According to r2SCAN, Sc8Ru2Al (Imm2) has an interband ε2 at 0.5 eV of 59, an interband ε2 at 0.75 eV of 42, an interband ε2 at 1 eV of 26, an interband ε2 at 1.25 eV of 23, an interband ε2 at 1.5 eV of 22 and an interband ε2 at 2 eV of 21.
At the MS-PBEl level, orthorhombic Rb2UO4 (rubidium uranate) (No. 65) shows a cell volume per atom of 25 Å³ per atom.
According to GW (G0W0@HSE06), trigonal LaHBrI (No. 164) (on the lattice of YHBrI) has a computed band gap Eg of 4.7 eV.
According to r2SCAN, tetragonal La2CuCdAs2O2 (No. 115) has an interband ε2 at 0.5 eV of 14, an interband ε2 at 0.75 eV of 9.5, an interband ε2 at 1 eV of 4.4, an interband ε2 at 1.25 eV of 1.3, an interband ε2 at 1.5 eV of 1.1 and an interband ε2 at 2 eV of 1.1.